crystal & space group & functional & remark & result \\
\hline
VAl & Cmmm & r²SCAN & - & unit cell volume 58.16 Å³; number of atoms in the cell 4; volume per atom 14.54 Å³ \\
Sc3Pd4In & No. 123 & r²SCAN & - & unit cell volume (Z = 1) 141.5 Å³ \\
Ir7In & No. 225 & vdW-DF-cx & - & unit cell volume 473.6 Å³; number of formula units Z 4 \\
Cs2PbTe2 & No. 72 & r²SCAN & - & unit cell volume 1033 Å³; number of formula units Z 4 \\
orthorhombic CsPbBr3 & Pnma & GGA-PBE & - & unit cell volume (20 atoms) 807.7 Å³ \\
Mg2LaAu4Zn & No. 166 & GGA-PBEsol & - & unit cell volume (hexagonal axes) 470.6 Å³; number of formula units Z 3 \\
CoPt2NiSi4 & No. 6 & r²SCAN & - & unit cell volume (Z = 1) 107.0 Å³ \\
Cs2TeCl2Br4 & No. 139 & HSE06 & - & unit cell volume (18 atoms) 675.8 Å³ \\
stannite Cu2HgGeTe4 & No. 121 & MS0 & - & unit cell volume 445.5 Å³; number of atoms in the cell 16 \\
C6H8FNS2 & No. 76 & HSE06+D3 & - & unit cell volume 724.1 Å³; number of formula units Z 4 \\
InGa4AlAs6 & No. 25 & r²SCAN & - & unit cell volume (12 atoms) 284.0 Å³ \\
CdS (cadmium monosulfide) & No. 160 & Stillinger-Weber (force field) & - & unit cell volume (hexagonal axes, Z = 24) 1192 Å³ \\
Cd2SnO4 (dicadmium stannate) & No. 55 & revPBE & - & unit cell volume 189.3 Å³; number of formula units Z 2; volume per atom 13.52 Å³ \\
RbNi(CN)2Cl & I4/mmm & r²SCAN & - & unit cell volume 545.2 Å³; number of atoms in the cell 28 \\
CaCdZn & Ima2 & GGA-PBE & - & unit cell volume 289.6 Å³; number of formula units Z 4; volume per atom 24.13 Å³ \\
CsAuO & No. 63 & MACE-MPA-0 (machine-learned potential) & doubtful: it relaxed to a cell whose proportions differ from the given one's by over 8% & unit cell volume 402.4 Å³; number of formula units Z 4; volume per atom 33.53 Å³ \\